Computed values

| compound | space group | functional | result |
|---|---|---|---|
| Co2P (dicobalt phosphide) | Pm, monoclinic | r2SCAN | volume of the conventional unit cell 95.49 Å³; number of atoms in the cell 9 |
| Cu2AlInW4O16 | C2 | HSEsol | volume of the conventional unit cell 524.2 Å³; number of formula units Z 2 |
| intermetallic V5In | Cmmm, orthorhombic | HSE06 | volume of the conventional unit cell 171.6 Å³; number of atoms in the cell 12 |
| MoGeBi | I4/mmm, tetragonal | r2SCAN+rVV10 | volume of the conventional unit cell (Z = 4) 259.3 Å³ |